Simulation summary

Calculations on LuScAu2O6 (P2/m) with PBEsol yield a Debye temperature from elastic constants of 324.0 K.
Calculations on n-type carriers in CaF$_7$Nb (P2$_1$/m) with HSE06 + spin-orbit coupling (remark: The electrons are so heavy that they may hop rather than move in bands, which the calculation assumes) yield a Seebeck coefficient at 600 K and a carrier concentration of 1e+18 cm⁻³ of -854 uV/K, a Seebeck coefficient at 600 K and a carrier concentration of 1e+19 cm⁻³ of -656 uV/K, a Seebeck coefficient at 600 K and a carrier concentration of 1e+20 cm⁻³ of -458 uV/K and a Seebeck coefficient at 600 K and a carrier concentration of 1e+21 cm⁻³ of -258 uV/K.
Calculations on CuLaZr$_2$ (P4mm) with r2SCAN yield an interband contribution to ε$_2$ at 0.5 eV of 58, an interband contribution to ε$_2$ at 0.75 eV of 77, an interband contribution to ε$_2$ at 1 eV of 60, an interband contribution to ε$_2$ at 1.25 eV of 43, an interband contribution to ε$_2$ at 1.5 eV of 35 and an interband contribution to ε$_2$ at 2 eV of 21.
Calculations on BaNa6As (R-3m) with LDA yield a density of states N(E) averaged over approximately E$_F$ ± 0.2 eV of 0.541 states/eV per atom.
With r2SCAN+U+rVV10, we obtain for Br$_8$Co$_2$KPd (P$\bar{1}$) a valence band effective density of states N$_v$ at 300 K of 4e+19 cm^-3, a valence-band separation E$_{v1}$ − E$_{v2}$ within the VBM spin channel of 0.40 eV and an energy spacing ΔE between the α- and β-spin valence-band tops of 0.34 eV.
With r2SCAN+rVV10 shifted to the HSE06 gap, we obtain for Sn2GeS4 (P21/c) a calculated onset–gap separation (E$_{onset}$ − E$_{gap}$) of 0.37 eV, a lowest photon energy with direct absorption coefficient α$_{dir}$ ≥ 10 μm⁻¹ of 3.03 eV, a direct absorption coefficient at 589 nm of 0.00 per μm and an ideal PCE at 0.5 μm absorber thickness (direct transitions only) of 9.9 %.
Calculations on a neutral Ru-on-Ti antisite in B$_2$RuTi$_2$ (P4/mbm) (30-atom cell, μ$_i$ = μ$_i$(pure element)) with AM05 (remark: doubtful: it includes the strain energy of another functional's geometry) yield a defect formation energy of 2.3 eV.
With r2SCAN+U, we obtain for As$_2$Co$_2$O$_8$Pb (R$\bar{3}$) a distance to the convex hull of 12 meV/atom, a density ρ of 6.24 g/cm3 and a formation enthalpy with spin-orbit coupling of -1.432 eV atom⁻¹.
With TM, we obtain for LaMg$_2$O$_6$Ta (C2/m) an effective mass of electrons of 0.56 m_0.
With r2SCAN, we obtain for As$_4$BeSi$_2$Zn (I$\bar{4}$) a highest thickness-shear piezoelectric coupling K² of 0.3 %, a max. e31,f (clamped film) of 0.15 C m⁻² and a highest figure of merit for piezoelectric energy harvesting of 0.2 GPa.
Calculations on O$_5$V$_2$ (P4/nmm) with HSE06 yield a total magnetic moment per atom of 0.0 μ_B/atom.
With HSE06, we obtain for Cl$_{10}$Cr$_3$K$_4$ (I4/mmm) a calculated energy band gap of 0.0 eV.